DFT results

r2SCAN+rVV10 run on manganese aluminum silicide (MnAlSi) in No. 123 finished: unit-cell volume (6 atoms) = 71.04 Å³
MS2 run on Ga2Al2PAs3 in No. 42 finished: unit cell volume = 714.9 Å³, number of atoms in the cell = 32, volume per atom = 22.34 Å³